According to DFT (r2SCAN), Y2MnScS6 in P21/c has an average phonon frequency of 206 cm⁻¹, a Debye temperature θ$_D$ from the average phonon frequency of 395 K, a widest gap in the phonon density of states of 0 cm⁻¹, a zero-point energy (ZPE) of 38.3 meV per atom and a mass-specific isochoric heat capacity at 298 K of 0.484 J/(g K).